First-principles data

According to r2SCAN meta-GGA, V₄SrRb₂O₁₂ (P4/nbm, tetragonal) has a Rb phonon band center of 74 cm-1, a Sr phonon band center of 127 cm-1, a V phonon band center of 411 cm-1 and an O phonon band center of 413 cm-1.